First-principles data

Formula & Symmetry & Case & Method & Remark & Result \\
\hline
tetragonal strontium nickel tungstate & - & uniaxially strained by -2% along [001] & r2SCAN meta-GGA & doubtful & mean electron mass 0.95 m_e \\
intermetallic SrCa₂Cu₆ & P6/mmm, hexagonal & - & r2SCAN meta-GGA & - & permittivity at 633 nm (ε1) -5.6; permittivity at 633 nm (ε2) 9.3 \\
lithium rubidium sulphate & P2₁/c, monoclinic & n-type conduction & HSE06 with spin–orbit coupling & - & highest power factor over relaxation time (300 K) 3.2 ×10¹⁰ W/(m K² s); highest power factor over relaxation time (600 K) 8.7 ×10¹⁰ W/(m K² s); highest power factor over relaxation time (900 K) 16 ×10¹⁰ W/(m K² s) \\
ordered Ge₀.₁₂₅Si₀.₈₇₅O₂ & P3₁21, trigonal & hole transport & r2SCAN with spin–orbit coupling & The holes are so heavy that they may hop rather than move in bands, which the calculation assumes & highest power factor over relaxation time (300 K) 3.9 ×10¹⁰ W/(m K² s); highest power factor over relaxation time (600 K) 6.2 ×10¹⁰ W/(m K² s); highest power factor over relaxation time (900 K) 7.1 ×10¹⁰ W/(m K² s) \\
MoTl₂OF₅ & I4mm, tetragonal & - & r2SCAN+U+rVV10 shifted to the HSE06 gap & - & refractive index at 589 nm (across c) 1.85; refractive index at 589 nm (along c) 2.00 \\
rhombohedral Bi2Te3 & R-3m & I on Te's site, site 6c at 0 0 0.21 & HSE06 hybrid DFT & further charges may be stable & transition level above valence band (+1/0) 0.87 eV; transition level below conduction band (+1/0) 0.00 eV \\
Sc(OH)I₂·5H₂O & P1̄, triclinic & - & r2SCAN+rVV10 shifted to the HSE06 gap & - & refractive index at 589 nm (at 13° from a) 1.70; refractive index at 589 nm (at 44° from b) 1.71; refractive index at 589 nm (at 47° from b) 1.75 \\
ordered Sr₀.₅Ca₀.₅O & I4₁/amd, tetragonal & La atom occupying a Ca lattice site & r2SCAN with HSE06 band edges & further charges may be stable & transition level above valence band (+1/0) 5.00 eV; transition level below conduction band (+1/0) 0.02 eV \\
Ir₅Sc₂GeSi₂ & P4/mbm, tetragonal & 193Ir Mössbauer spectroscopy & r2SCAN meta-GGA & - & mean isomer shift against Ir metal -0.11 mm/s \\
Sb₂As₃Se₉ & P2₁/c, monoclinic & - & r2SCAN+rVV10 & - & energy of formation -0.06 eV/atom \\
Zn₃BeSe₄ (zinc beryllium selenide) & P4̄3m, cubic & - & r2SCAN meta-GGA & signs depend on the cell's orientation & electrons' part of the Pockels coefficient (r41) -1.54 pm/V \\
tricalcium orthophosphate & R3̄m, rhombohedral & - & r2SCAN meta-GGA & - & electrons per atom (filled shells, P 3p) 1.0; band centre from the valence band top (filled shells, P 3p) -4.80 eV; electrons per atom (filled shells, O 2p) 5.2; band centre from the valence band top (filled shells, O 2p) -2.46 eV \\
strontium aluminosilicate & P3̄c1, trigonal & - & r2SCAN meta-GGA & without LO-TO splitting & top optical phonon 1270 cm-1 \\
anti-NiAs-type niobium(III) nitride & - & uniaxially strained by +0.8% along [0001] & DFT-LDA & - & lowest optical phonon at the zone centre (negative if imaginary) 185.9 cm⁻¹ \\
HgZrSe₂ (mercury zirconium selenide) & R3̄m, rhombohedral & - & r2SCAN+rVV10 & - & theoretical least direct gap with spin-orbit coupling 0.39 eV \\
film of BaCu₂O₂(101) on MgO(100) & - & - & r2SCAN+rVV10 with HSE06 band edges & - & valence offset (film less substrate) 1.47 eV; conduction offset (film less substrate) -2.63 eV \\
intermetallic HfZrZnIn & I4/mmm, tetragonal & at p = 15 GPa & r2SCAN+D3(BJ)-ATM & - & volume 17.6 Å³/atom \\
zirconium monoarsenide & Fm3̄m, cubic & - & Meep, on r2SCAN & - & wire-grid extinction ratio at 365 nm 24.1 dB; wire-grid transmittance at 365 nm 66 % \\
amorphous Y50Ti26Al24 oxide & - & - & r2SCAN with HSE06's shift & a learned potential made the glass & theoretical Tauc gap 4.527 eV; refractive index at 633 nm 2.009 \\
Na₂MnCr₂O₆ (sodium manganese chromium oxide) & C2/m, monoclinic & - & r2SCAN+U & - & energy above hull 0.0 meV/atom; density 4.18 g/cm³ \\
CdGeIn₄O₈ & R3m, rhombohedral & - & r2SCAN meta-GGA & without LO-TO splitting & top optical phonon 668 cm-1 \\
intermetallic Fe₂Ni₃ & C2/m, monoclinic & - & r2SCAN meta-GGA & - & mean Bader charge (Fe) 0.37 e; mean Bader charge (Ni) -0.25 e \\
intermetallic Y₃NiRh₂ & P3̄m1, trigonal & - & r2SCAN meta-GGA & - & volume 19.7 Å³/atom \\
Nb5Ga2Ge & I4/mcm & - & r2SCAN meta-GGA & - & energy of formation -0.48 eV/atom \\
AuInO₂ (gold indium oxide) & R3̄m, rhombohedral & (011̄5) face, terminated by a half-occupied layer of Au over O, from the bulk band edges & HSE06 hybrid DFT & - & surface ionization energy 5.38 eV \\
MgInTiS₄ (magnesium indium titanium sulfide) & Imma, orthorhombic & - & r2SCAN meta-GGA & - & bulk over shear modulus 2.93; longitudinal sound speed 5.63 km/s; transverse sound speed 2.72 km/s; mean sound speed 3.06 km/s; Debye temperature 329 K; minimum lattice thermal conductivity 0.80 W/(m K) \\
Ba₃ZrRuO₇ (barium zirconium ruthenium oxide) & I4mm, tetragonal & - & r2SCAN meta-GGA & - & field gradient Vzz (Zr) 6.72 ×10²¹ V/m²; field gradient's asymmetry (Zr) 0.00; quadrupole coupling size (Zr) 28.6 MHz; highest NQR line (Zr) 8.58 MHz; field gradient Vzz (Ru) 8.50 ×10²¹ V/m²; field gradient's asymmetry (Ru) 0.17 \\
CdAg₂GeS₄ & Pna2₁, orthorhombic & - & r2SCAN meta-GGA & - & strongest Raman line 357 cm-1; strongest Raman line percent of area 35; strongest Raman line efficiency 2800 ×10⁻⁹ per cm per sr; total Raman efficiency 7800 ×10⁻⁹ per cm per sr; mean electronic permittivity 6.26 \\
Gd₃CdAlS₇ (gadolinium cadmium aluminum sulfide) & P6₃, hexagonal & - & r2SCAN and HSE06 & signs depend on the cell's orientation & piezoelectric strain coefficient (d14) 1.8 pC/N; piezoelectric strain coefficient (d15) 1.3 pC/N; piezoelectric strain coefficient (d31) 2.8 pC/N; piezoelectric strain coefficient (d33) -13.6 pC/N \\
intermetallic FeRhPdMn & I4̄m2, tetragonal & - & GGA-PBEsol & - & net moment 0.03 μB/atom \\
KTlWS₄ (potassium thallium tungsten sulfide) & P2₁/m, monoclinic & - & r2SCAN+rVV10 & - & mean Bader basin volume (K) 20.6 Å³; mean Bader basin volume (Tl) 31.2 Å³; mean Bader basin volume (W) 14.9 Å³; mean Bader basin volume (S) 32.2 Å³ \\
VRbP₂S₇ & C2, monoclinic & - & r2SCAN+rVV10 and HSE06 & signs depend on the cell's orientation & piezoelectric stress coefficient (e14) 0.07 C/m²; piezoelectric stress coefficient (e16) -0.42 C/m²; piezoelectric stress coefficient (e21) 0.02 C/m²; piezoelectric stress coefficient (e22) -0.07 C/m²; piezoelectric stress coefficient (e23) -0.03 C/m²; piezoelectric stress coefficient (e25) 0.06 C/m² \\